Calculated properties

## ScNbSi (space group P4/nmm)
r²SCAN results
volume of the unit cell (Z = 2): 111.8 Å³
volume per atom: 18.63 Å³

## alpha-bismuth trioxide (space group P2_1/c)
CHGNet 0.3.0+D3(BJ) (machine-learned potential) results
remark: doubtful: it relaxed to a cell whose proportions differ from the given one's by over 8%
volume of the unit cell: 322.7 Å³
number of atoms in the cell: 20
volume per atom: 16.14 Å³

## ZrNbN3 (space group R-3)
r²SCAN results
volume of the unit cell (hexagonal axes): 367.5 Å³
number of atoms in the cell: 30
volume per atom: 12.25 Å³

## Cs2TiSiS6 (space group P-1)
r2SCAN+rVV10 results
volume of the unit cell (20 atoms): 583.6 Å³
volume per atom: 29.18 Å³